Computed values

Formula, Symmetry, System, Theory, Remark, Result
In5Ge, Cmmm, on the lattice of In5Sn, PBEsol, "doubtful: a control may not isolate what it is meant to, or may not be quite as described", "Drude plasma energy (mean over directions) 8.248 eV; resistivity times mean free path, ρλ (mean over directions) 8.780 10⁻¹⁶ Ω m²"
ScCu4Al, F-43m, -, PBEsol, -, "Drude plasma energy (mean over directions) 1.891 eV; resistivity times mean free path, ρλ (mean over directions) 56.03 10⁻¹⁶ Ω m²; Poisson's ratio (Hill average) 0.293; longitudinal speed of sound in a polycrystal 5.777 km/s; transverse speed of sound in a polycrystal 3.124 km/s; elastic Debye temperature 436.4 K"